Computed values

When Mg₂V₂O₇ [C2/m, monoclinic] is calculated with r2SCAN, the hole polaron coupling constant (Froehlich alpha) is 5.73 and the average ħω_LO is 61 meV. When CaAu₂S₂ [I4₁/amd, tetragonal] is calculated with r2SCAN, the hole polaron coupling constant (Froehlich alpha) is 1.49, the binding energy of the hole polaron is 33 meV, the polaron-renormalized hole effective mass is 0.78 m_0 and the average ħω_LO is 22 meV. We ran r²SCAN+rVV10 and r²SCAN on BaSr₂CaSe₄ [P2/m, monoclinic] and found that its hole polaron coupling constant (Froehlich alpha) is 2.30, its binding energy of the hole polaron is 59 meV, its polaron-renormalized hole effective mass is 1.0 m_0 and its average ħω_LO is 25 meV.